DFT results

With PBE, we obtain for ordered Ta0.5Nb0.5C (No. 123) a cell volume V of 45.32 Å³ and a number of atoms in the cell of 4.
With MACE-MPA-0 (machine-learned potential), we obtain for COZr2 (No. 166) a cell volume V (hexagonal axes, 12 atoms) of 152.5 Å³.
With HSE06, we obtain for Ag2WO4 (Cm) a cell volume V of 202.9 Å³ and a number of atoms in the cell of 14.
Calculations on Cd4SSeTe4Zn2 (No. 5) with Stillinger-Weber (force field) yield a cell volume V of 704.5 Å³, a number of formula units Z of 2 and a volume per atom of 29.35 Å³.
Calculations on BaNi2P4 (No. 70) with r²SCAN yield a cell volume V (56 atoms) of 973.3 Å³ and a volume per atom of 17.38 Å³.
With SevenNet-l3i5 (machine-learned potential), we obtain for LaO4Ta (No. 119) a cell volume V (Z = 2) of 197.6 Å³ and a volume per atom of 16.47 Å³.
Calculations on hcp Li with LAK yield a cell volume V (2 atoms) of 41.99 Å³.
With LDA, we obtain for Mg3SSe4Zn2 (No. 5) a cell volume V (20 atoms) of 475.2 Å³.
With WC, we obtain for F6Rb2Sn (No. 164) a cell volume V of 153.4 Å³ and a number of atoms in the cell of 9.
Calculations on InSiTe3 (No. 162) with rev-vdW-DF2 yield a cell volume V of 313.2 Å³ and a number of formula units Z of 2.
Calculations on CuPtTi (No. 187) with r²SCAN+SOC yield a cell volume V (Z = 1) of 43.15 Å³.
Calculations on Mg3Te4Zn (No. 121) with r²SCAN+rVV10 yield a cell volume V of 514.7 Å³ and a number of formula units Z of 2.
Calculations on TaHf2Mo3Al2 (C2) with r²SCAN yield a cell volume V of 273.6 Å³ and a number of formula units Z of 2.
Calculations on InSb2Sn (No. 166) with OFR2 yield a cell volume V (hexagonal axes) of 333.4 Å³, a number of atoms in the cell of 12 and a volume per atom of 27.78 Å³.
With rev-vdW-DF2, we obtain for NbS4Se4W3 (No. 8) a cell volume V (24 atoms) of 469.4 Å³.
With revPBE+D3, we obtain for helvite (Be3Mn4O12SSi3) (remark: D3 may have made this false) a cell volume V of 559.8 Å³ and a number of atoms in the cell of 46.